First-principles data

formula	space group	method	result
Sc3B4	Immm, #71	r2SCAN	unit cell volume 167.4 Å³; number of formula units Z 2
Sn2InAu6	C2/m, #12	PBEsol	unit cell volume (18 atoms) 354.0 Å³; volume per atom 19.66 Å³
Ba2Ag2SeTeF2	P4mm	r2SCAN	unit cell volume (8 atoms) 189.9 Å³
Sc2Dy2S5	C2/m, #12	r2SCAN	unit cell volume (Z = 2) 382.7 Å³; volume per atom 21.26 Å³
InSb2Se6	P-31m, #162	r2SCAN+rVV10	unit cell volume (9 atoms) 236.1 Å³; volume per atom 26.23 Å³
Ru4CuNi2Pt	P4mm, #99	MACE-MPA-0 (machine-learned potential)	unit cell volume (Z = 1) 105.6 Å³
Ga2Sc2YN5	R-3m, #166	PET-OMAD-S (machine-learned potential)	unit cell volume (hexagonal axes) 331.4 Å³; number of formula units Z 3
Ti6O	P-31c, #163	r2SCAN	unit cell volume (14 atoms) 213.9 Å³
InZnEu	Imm2, #44	PET-OMat-S (machine-learned potential)	unit cell volume 307.2 Å³; number of formula units Z 4
Lu2SbO2	I4/mmm, #139	PBEsol	unit cell volume 179.8 Å³; number of formula units Z 2; volume per atom 17.98 Å³
ordered Mg0.5Hg0.5S	Pmn21, #31	r2SCAN	unit cell volume 180.6 Å³; number of atoms in the cell 8
Y4PSb3	Cmmm	PET-OMAD-S (machine-learned potential)	unit cell volume 429.4 Å³; number of formula units Z 2; volume per atom 26.84 Å³
brookite TiO2	Pbca, #61	SevenNet-0 (machine-learned potential)	unit cell volume 265.4 Å³; number of formula units Z 8
PdCo	Pm, #6	MEAM (force field)	unit cell volume 104.6 Å³; number of formula units Z 4
Lu4B2O9	Cm, #8	PBE0	unit cell volume 1021 Å³; number of formula units Z 6
SrLi2K2P2	R-3m, #166	PBEsol	unit cell volume (hexagonal axes) 620.8 Å³; number of formula units Z 3
SnY2Se5	I4/mmm, #139	r2SCAN+rVV10	unit cell volume (32 atoms) 774.1 Å³
NiGaZn2	P4/mmm	PBE	unit cell volume (4 atoms) 57.79 Å³; volume per atom 14.45 Å³
Ti2SSe3	P2/m	rVV10	unit cell volume 265.2 Å³; number of atoms in the cell 12
NiNa2F6	Fm-3m, #225	PET-MAD-S 1.6 (machine-learned potential)	unit cell volume (36 atoms) 427.4 Å³; volume per atom 11.87 Å³
SrNiF6	R-3m	r2SCAN	unit cell volume (hexagonal axes, Z = 3) 289.7 Å³; volume per atom 12.07 Å³
SrPdGe3	Fmm2	PBEsol	unit cell volume 403.9 Å³; number of atoms in the cell 20
Cd5ZnSe6	P31m, #157	WC	unit cell volume 329.1 Å³; number of formula units Z 1
HfZrGe2O8	I-4	MACE-MPA-0+D3(BJ) (machine-learned potential)	unit cell volume 253.1 Å³; number of formula units Z 2